Simulation summary

formula, symmetry, theory, remark, result
Ti-Cu compound TiCu, "R-3m, No. 166", EAM (force field), doubtful: it relaxed to a cell whose proportions differ from the given one's by over 8%, unit cell volume (hexagonal axes) 90.15 Å³; number of atoms in the cell 6; volume per atom 15.02 Å³
In5P2As2Sb, "R3m, No. 160", DFT (PBEsol), -, "unit cell volume (hexagonal axes, 30 atoms) 847.4 Å³"